At the MS-B86bl level, a sheet of ZrTeS4 in C2/m (2 layers) shows a surface ionization energy of 5.8 eV.
According to r2SCAN+U, Ti13Mg5O30 in Cm, No. 8 has an energy above hull of 0.0 meV/atom and a density of 3.69 g/cm³.
At the r2SCAN+rVV10 level, Ca3Bi2O in Cmcm shows a shear modulus of 26 GPa and a Young's modulus of 65 GPa.
At the DFT (r2SCAN) level, NiCaBN in P4/nmm, No. 129 shows a shear modulus of 81.1 GPa, a Young's modulus of 204 GPa, a Poisson ratio of 0.26, a density of 4.40 g/cm³, a hydrostatic bulk modulus of 139 GPa and a universal anisotropy index of 0.26. In the lab, it shows a density of 4.309 g/cm³ (tetragonal, from X-ray cell).
According to DFT (r2SCAN), WTeO6 in R-3 has a mean Bader basin volume (W) of 8.5 Å³, a mean Bader basin volume (Te) of 8.1 Å³ and a mean Bader basin volume (O) of 13.5 Å³.
According to DFT (r2SCAN), ScMg2Pt in Cmcm has a reflectance (450 nm) of 50 %, a reflectance (550 nm) of 56 %, a reflectance (633 nm) of 60 % and a reflectance (650 nm) of 61 %.
According to DFT (r2SCAN), Sn2Ni in P-1, No. 2 has a colour CIELAB (L*) of 82, a colour CIELAB (a*) of 4, a colour CIELAB (b*) of 3 and a colour CIELAB (C*) of 5.
At the DFT (r2SCAN) level, the neutral point defect V_Sn in SnSiO3 in R-3, No. 148 (30-atom simulation cell, with respect to the elemental phases) shows a formation energy of 5.4 eV.